Computed values

Q: What does PET-OMAD-S (machine-learned potential) give for In5P3Sb2 [Imm2]?
A: The unit cell volume (20 atoms) is 573.7 Å³ and the volume per atom is 28.69 Å³.

Q: What does PET-OMat-S (machine-learned potential) give for Nb2CoRuAl [C2/c]?
A: The unit cell volume (20 atoms) is 312.1 Å³ and the volume per atom is 15.60 Å³.